Simulation summary

formula	space group	functional	Drude plasma energy ħΩ_p [eV]	square root of the mean-square Fermi velocity [×10⁵ m/s]	product of resistivity and mean free path [×10⁻¹⁶ Ω m²]	minimum unscreened plasma frequency [eV]	maximum plasma frequency [eV]	ρ × λ (best axis) [×10⁻¹⁶ Ω m²]
MnAgAuGa	P-4m2	r2SCAN	4.73	7.76	18.0	2.40	5.54	13.5